HSE06 + SOC gives MoNiP₂ (molybdenum nickel phosphide) (space group P6₃/mmc) an undoped electrical conductivity over relaxation time along the a axis at room temperature of 210 ×10¹⁸ per Ω m s, an undoped electrical conductivity over relaxation time along the a axis at 600 K of 210 ×10¹⁸ per Ω m s, an undoped electrical conductivity over relaxation time along the a axis at 900 K of 220 ×10¹⁸ per Ω m s, an undoped conductivity σ along lattice vector c divided by scattering time τ at room temperature of 260 ×10¹⁸ per Ω m s, an undoped conductivity σ along lattice vector c divided by scattering time τ at 600 K of 260 ×10¹⁸ per Ω m s and an undoped conductivity σ along lattice vector c divided by scattering time τ at 900 K of 260 ×10¹⁸ per Ω m s.

DFT-r2SCAN predicts that intermetallic BaYSn₃ (space group Cmcm) has a V/N of 32.7 Å³/atom.

DFT-r2SCAN gives intermetallic MgNiRuGa (space group Pmmm) an elastic constant C44 of 77.9 GPa, an elastic constant C55 of 93.3 GPa and an elastic constant C66 of 127 GPa.

DFT-r2SCAN predicts that Ba2Bi2S5 (space group C2/m) has a calculated bandgap energy of 1.68 eV.

DFT-r2SCAN predicts that AgPtF₆ (silver platinum fluoride) (space group P-1) (remark: may be too low, without LO-TO splitting) has a largest phonon frequency in the Brillouin zone of 599 cm^-1.

rVV10 predicts that intermetallic YRu₃AlSn (space group P6/mmm) has an electronic DOS in a window of about ±0.4 eV centered on the Fermi energy of 1.107 states/eV per atom.

DFT-HSE06 predicts that CaAl2Te4 (space group Cccm) has a calculated bandgap energy of 2.08 eV.

r²SCAN + SOC predicts that hole carriers in BiIn₂Te₄ (bismuth indium telluride) (space group P4/nnc) (remark: The undoped crystal's own electrons and holes change the coefficient by 10 μV/K or more up to 10¹⁸ per cm³ at 900 K, and the second set's often at heavier doping and lower temperature too. Those values hang on the gap, and on giving electrons and holes the same relaxation time. r2SCAN usually makes a gap too narrow. HSE06 gives these bands a gap of 1.17 eV) has a Seebeck coefficient S at room temperature and doping concentration 1e+18 cm⁻³ of 509 μV K⁻¹, a Seebeck coefficient S at room temperature and doping concentration 1e+19 cm⁻³ of 313 μV K⁻¹, a Seebeck coefficient S at room temperature and doping concentration 1e+20 cm⁻³ of 132 μV K⁻¹ and a Seebeck coefficient S at room temperature and doping concentration 1e+21 cm⁻³ of 25 μV K⁻¹.

DFT-r2SCAN predicts that BaAcMnS4 (space group Cmcm) has a Ba 5d partial density of states at the Fermi level per eV per Ba atom of 0.023, a Mn 3d partial density of states at the Fermi level per eV per Mn atom of 0.27, an Ac 6d partial density of states at the Fermi level per eV per Ac atom of 0.018, an Ac 5f partial density of states at the Fermi level per eV per Ac atom of 0.009 and a S 3p partial density of states at the Fermi level per eV per S atom of 0.14.

r²SCAN+U gives Co2Ti3Sb(PO4)6 (space group P1) a bulk modulus of 111 GPa.

r²SCAN with HSE06 band edges predicts that W vacancy in Mg3WO6 (space group R-3) (site 3b at 0 0 0.5) has a transition level (+3/+4) below Ec of 3.85 eV, a double acceptor level (−2/−1) above Ev of 2.09 eV, a double acceptor level (−2/−1) below Ec of 2.72 eV, a transition level (−4/−2) above Ev of 3.14 eV and a transition level (−4/−2) below Ec of 1.67 eV.

DFT (LDA) gives ordered Si₀.₅Sn₀.₅ (space group P-6m2) (under an applied pressure of 1 GPa) (remark: doubtful: the gap is so narrow that the bands may be crossed or inverted) a calculated minimum direct band gap of 0.156 eV.

PET-OMat-S (machine-learned potential) predicts that HfNbC₂ (hafnium niobium carbide) (space group R3m) has a C44 of 80.08 GPa, a Poisson's ratio (Voigt–Reuss–Hill average) of 0.281, a longitudinal wave speed cL in a polycrystal of 6.362 km s⁻¹, a S-wave velocity of the polycrystalline material of 3.509 km s⁻¹ and an elastic Debye temperature θD of 504.8 K.

DFT-r2SCAN gives Ba2SrSi6O12N2 (space group P-3) an electron effective mass for density of states calculations of 0.49 m_0, an effective density of states in the conduction band at room temperature of 8.7e+18 per cm³, a spacing of the two lowest CBs of 1.34 eV, a hole effective mass of 3.6 m_0, an effective hole mass for density of states calculations of 3.4 m_0 and an effective density of states at the valence band edge at room temperature of 1.6e+20 per cm³.

rVV10 predicts that ordered WSe₀.₅STe₀.₅ (space group Cm) (-0.5% [001] uniaxial strain) has a V/N of 21.3 Å³/atom.

DFT-HSE06 gives KRhHF₆ (space group P1) a calculated minimum direct band gap of 2.39 eV.

HSE06 + SOC predicts that holes in Nb2S9 (space group P-1) has a Seebeck coefficient S at room temperature and doping concentration 1e+18 cm⁻³ of 623 μV K⁻¹, a Seebeck coefficient S at room temperature and doping concentration 1e+19 cm⁻³ of 425 μV K⁻¹, a Seebeck coefficient S at room temperature and doping concentration 1e+20 cm⁻³ of 233 μV K⁻¹ and a Seebeck coefficient S at room temperature and doping concentration 1e+21 cm⁻³ of 59 μV K⁻¹.

r²SCAN with HSE06 band edges gives Hᵢ in ordered CdSiAs₀.₅P₁.₅ (space group C2) (growth conditions giving the lowest defect formation energy) a defect formation energy at the valence band maximum (q = +1) of 0.54 eV and a defect formation energy at the valence band maximum (q = -1) of 3.00 eV.

HSE06 + SOC predicts that electrons in SrPdTeO6 (space group P312) has a Seebeck coefficient S at T = 900 K and doping concentration 1e+18 cm⁻³ of -806 μV K⁻¹, a Seebeck coefficient S at T = 900 K and doping concentration 1e+19 cm⁻³ of -608 μV K⁻¹, a Seebeck coefficient S at T = 900 K and doping concentration 1e+20 cm⁻³ of -410 μV K⁻¹ and a Seebeck coefficient S at T = 900 K and doping concentration 1e+21 cm⁻³ of -212 μV K⁻¹.

r²SCAN+rVV10 predicts that C₁₆H₂₀INO₂ (space group P-1) has a N 2p PDOS per atom integrated over occupied states of 2.6, a nitrogen 2p band centre (filled states only, valence band top at zero) of -6.45 eV, an I 5p PDOS per atom integrated over occupied states of 5.7 and an iodine 5p band centre (filled states only, valence band top at zero) of -0.61 eV.

r²SCAN+rVV10 shifted to the HSE06 gap predicts that RbPaI₆ (rubidium protactinium iodide) (space group C2/m) has a long-wavelength refractive index of 2.07, an electronic contribution to the dielectric constant of 4.30, an index of refraction at 589 nm of 2.25, an optical anisotropy Δn in the long-wavelength limit of 0.019, a Δn(589 nm) of 0.027 and a photon energy at which the direct absorption coefficient reaches 1 μm⁻¹ of 2.52 eV.

r²SCAN with HSE06 band edges predicts that S vacancy in Mg2ZnSe2S (space group Cmc21) has an emission linewidth at room temperature for hole capture by the +1 charge state of 0.60 eV.

PBEsol+D3(BJ) predicts that a neutral Cd vacancy (site 3 of 5) in Cd5ZnSTe5 (space group Pmm2) (24-atom cell, from the pure elements) (remark: doubtful: it includes the strain energy of another functional's geometry) has a defect formation energy of 2.58 eV.

DFT-r2SCAN predicts that LiTi₂N₃ (lithium titanium nitride) (space group Fddd) has a bulk modulus of 193 GPa.

DFT-r2SCAN predicts that Ni6SnS2 (space group I4mm) has a total spin moment (SOC included) of 0.38 μB per formula unit.

DFT-HSE06 predicts that NaNb₃O₈ (sodium niobium oxide) (space group Pmmn) has a calculated bandgap energy of 4.14 eV.

DFT-HSE06 gives ScNbO4 (space group C2/m) an electronic contribution to the dielectric constant of 3.98, an index of refraction (n) of 1.99, a n_max − n_min of 0.096, a below-gap reflectance of 0.110 and an optical polarizability of 9.78 Å³ per formula unit.

r²SCAN with HSE06 band edges predicts that interstitial O in NaGaO2 (space group Pna21) has an E_ZPL (hole capture, initial charge -1) of 3.32 eV and a lattice reorganization energy λ (h⁺ capture, initial q = -1) of 2.61 eV.

SevenNet-l3i5 (machine-learned potential) gives CuSnGeO₅ (space group C2/c) a bulk modulus of 98 GPa.

DFT-r2SCAN predicts that Ca₃N₂ (calcium nitride) (space group P6₃/mmc) has a C33 of 106.1 GPa, a C44 of 42.92 GPa, a Poisson's ratio (Voigt–Reuss–Hill average) of 0.303, a longitudinal wave speed cL in a polycrystal of 6.700 km s⁻¹, a S-wave velocity of the polycrystalline material of 3.563 km s⁻¹ and an elastic Debye temperature θD of 443.3 K.

DFT-r2SCAN predicts that intermetallic PdPt₄Ag₄ (space group I4/mmm) has a ρ × λ (worst axis) of 10.9 ×10⁻¹⁶ Ω m².

r²SCAN+U predicts that MgScVO₄ (magnesium scandium vanadium oxide) (space group C2/m) has an electric field gradient (EFG) Vzz at magnesium nuclei of 0.20 ×10²¹ V/m², an EFG asymmetry (Mg) of 0.20, a magnitude of the Mg quadrupole coupling constant of 0.961 MHz, a maximum magnesium nuclear quadrupole resonance (NQR) frequency of 0.286 MHz, an electric field gradient (EFG) Vzz at vanadium nuclei of 7.03 ×10²¹ V/m² and an EFG asymmetry (V) of 0.99.